Calculated properties

compound	symmetry	case	theory	remark	result	observed
CuNa6S4	P63mc, hexagonal	-	PBEsol+DMFT	-	largest lasting moment of a d shell in the paramagnet 0.165 μB; largest instantaneous moment of a d shell 0.508 μB; mass enhancement of the quasiparticles 1.126	-
AgPd3Zr2	P4mm, tetragonal	-	DFT-r2SCAN	-	nearest neighbours (Zr–Pd) 2.77 Å; nearest neighbours (Pd–Pd) 2.84 Å; nearest neighbours (Pd–Ag) 2.85 Å	-
Ca2Ag3Zn4	Fmmm	-	DFT-r2SCAN	-	field gradient Vzz (Ca) 0.72 ×10²¹ V/m²; field gradient's asymmetry (Ca) 0.16; quadrupole coupling size (Ca) 0.709 MHz; highest NQR line (Ca) 0.152 MHz; field gradient Vzz (Zn) -3.08 ×10²¹ V/m²; field gradient's asymmetry (Zn) 0.73	-
Pd9TaSb2	P4/mmm, tetragonal	-	DFT-r2SCAN	-	plasma frequency 3.19 eV; rms Fermi velocity 2.96 ×10⁵ m/s; resistivity times mean free path 16.0 ×10⁻¹⁶ Ω m²; lowest plasma frequency 2.46 eV; highest plasma frequency 3.50 eV; resistivity times mean free path along best axis 13.5 ×10⁻¹⁶ Ω m²	-
calcium metagermanate perovskite	Pnma, orthorhombic	neutral Ca vacancy defect, μ_Ca at the Ca-rich limit	DFT-r2SCAN	-	unrelaxed formation energy 10.98 eV; change of net moment 1.9 μB	-
BiGeTe3	P-31m, trigonal	-	r2SCAN+rVV10	-	shear modulus 13.0 GPa; Young's modulus 33.0 GPa; Poisson ratio 0.27; density 6.48 g/cm³; hydrostatic bulk modulus 21.4 GPa; universal anisotropy index 2.0	-
Fm-3m HgF2(100) on P63/mmc MoSe2(0001), fit 2	-	-	r2SCAN+rVV10	-	work of separation 0.388 J/m²; shortest distance across 2.95 Å	-
K2SnS3 (potassium trithiostannate)	P-1, triclinic	-	r2SCAN+rVV10	-	nearest neighbours (Sn–S) 2.34 Å; nearest neighbours (K–S) 3.12 Å	-
Hf2CN	C2/m	-	PET-OMAD-S (machine-learned potential)	-	energy of formation -1.55 eV/atom	-
ZnGaAlTe4	I-4	-	r2SCAN+rVV10	-	energy above hull 1 meV/atom; cohesive energy 3.14 eV/atom; density 5.28 g/cm³; formation energy with spin-orbit coupling -0.489 eV/atom	-
PtGe2 (platinum digermanide)	P-1, triclinic	-	DFT-r2SCAN	-	mean interband ε2 from 800 to 2500 nm 30	-
Co4Mn3Ge	Cmmm, orthorhombic	-	BEEF-vdW	-	net moment 1.64 μB/atom	-
Sr2InIrO6	Fm-3m	-	DFT-r2SCAN	-	volume 13.2 Å³/atom	-
RuLuSr2O6	P21/c, monoclinic	-	DFT-r2SCAN	-	elastic constant (C46) 2.6 GPa	-
Hg6S3Se2Te	R3m, rhombohedral	-	MACE-MPA-0 (machine-learned potential)	-	volume 30.1 Å³/atom	-
forsterite (magnesium orthosilicate)	Pnma, orthorhombic	-	DFT-r2SCAN	-	band gap at 300 K in r2SCAN 4.81 eV	band gap 8.8 eV (forsterite)
GaNd5Te4	I4/m, tetragonal	-	r2SCAN+rVV10	-	volume 31.2 Å³/atom	-
Pt5Ca	P6/mmm, hexagonal	using the CePt5 cell parameters	DFT-PBEsol	-	density of states within about 0.2 eV of the Fermi level 0.607 states/eV per atom	-
Os2ZnO6	P42/mnm, tetragonal	-	r2SCAN shifted to the HSE06 gap	-	refractive index at 589 nm (across c) 3.97; refractive index at 589 nm (along c) 5.34	-
SrAg5 (0001)/GaSe (0001) [P63/mmc] Schottky contact	-	-	r2SCAN+rVV10 with HSE06 band edges	this method failed a lab check: a barrier's change between two metals on one substrate	electron barrier 0.258 eV; hole barrier 1.54 eV	-
Y6Ge2Te3S	C2/m	-	r2SCAN+rVV10	-	shear modulus 46.2 GPa; Young's modulus 114 GPa; Poisson ratio 0.23; density 5.72 g/cm³; hydrostatic bulk modulus 71.7 GPa; universal anisotropy index 0.87	-
OsTl3Cl7	Cm, monoclinic	-	r2SCAN+rVV10	-	sizes of spin moments (with spin-orbit coupling, Os) 1.02 μB	-
Ni2VSe3	P21/m	-	r2SCAN+rVV10	-	mean Bader charge (Ni) 0.17 e; mean Bader charge (V) 1.32 e; mean Bader charge (Se) -0.55 e	-
BaZnIn	P63/mmc	-	DFT-r2SCAN	-	elastic constant (C11) 71.3 GPa; elastic constant (C12) 21.0 GPa; elastic constant (C13) 22.6 GPa; elastic constant (C33) 32.4 GPa; elastic constant (C44) 21.2 GPa	-
phenacite (beryllium silicate)	-	mobile electrons	HSE06 + spin-orbit coupling	-	Seebeck coefficient at 300 K (doping 1e+18 per cm³) -406 μV/K; Seebeck coefficient at 300 K (doping 1e+19 per cm³) -214 μV/K; Seebeck coefficient at 300 K (doping 1e+20 per cm³) -69 μV/K	-
NpPb2K3S6	C2/m, monoclinic	-	r2SCAN+rVV10	-	distance to the next valence band of its spin 0.14 eV	-
UTeS	Pnma, orthorhombic	-	DFT-r2SCAN	-	plasma frequency 0.62 eV; rms Fermi velocity 1.86 ×10⁵ m/s; resistivity times mean free path 330 ×10⁻¹⁶ Ω m²; lowest plasma frequency 0.51 eV; highest plasma frequency 0.75 eV; resistivity times mean free path along best axis 247 ×10⁻¹⁶ Ω m²	-
PmZn3P3	P63/mmc	-	DFT-r2SCAN	-	energy of formation -0.74 eV/atom	-
Tm3CeK3S8	R-3m, rhombohedral	-	r2SCAN+rVV10	-	nearest neighbours (Tm–S) 2.70 Å; nearest neighbours (Ce–S) 2.73 Å; nearest neighbours (K–S) 3.17 Å	-
MgC2 (magnesium acetylide)	P42/mnm, tetragonal	biaxial ε_∥ = +1.6%, (001) plane	DFT (LDA)	-	computed smallest direct gap 2.705 eV	-
CdHg2Ti	P4/mmm, tetragonal	-	DFT-r2SCAN	-	wavelength (dip in reflectance) 520 nm; reflectance (dip in reflectance) 46 %	-
SnMgTeO6	P-31c, trigonal	-	r2SCAN+U, scaled to measurement	-	energy of Mn²⁺'s emission from r2SCAN+U 2.16 eV	-